As2Ba3O16P4 in C2/c, As self-interstitial (As_i); r2SCAN with HSE06 band edges (remark: further charges may be stable); zero phonon line (hole capture at charge -1): 3.25 eV; relaxation energy (hole capture at charge -1): 1.64 eV; emission peak if radiative (hole capture at charge -1): 1.61 eV; emission width at 300 K (hole capture at charge -1): 0.75 eV
Ba2S5Sn in P2_1/c; r2SCAN+rVV10; energy above hull: 0.0 meV/atom; cohesive energy: 4.43 eV/atom; density: 4.27 g/cm³; formation energy with spin-orbit coupling: -1.514 eV/atom
PbS4Sr3 in Pmmm; r2SCAN+rVV10 shifted to the HSE06 gap; refractive index at long wavelengths: 2.40; electronic permittivity: 5.77; refractive index at 589 nm: 2.60; birefringence at long wavelengths: 0.162; birefringence at 589 nm: 0.327; Abbe number: 7.5
Cr3Ga in Pm-3n; r2SCAN meta-GGA; colour CIELAB (L*): 75; colour CIELAB (a*): -2; colour CIELAB (b*): -1; colour CIELAB (C*): 2
Cr3Mo2W6 in C2/m; HSE06 hybrid DFT; theoretical band gap: 0.00 eV
Ge2La2Pt in C2/m; r2SCAN meta-GGA; resistivity times mean free path along worst axis: 102 ×10⁻¹⁶ Ω m²
CrFeTe4 in P2/m; r2SCAN+rVV10; energy of formation: -0.21 eV/atom
C10H8N6Se2Zn in C2/c; r2SCAN+rVV10; volume: 13.0 Å³/atom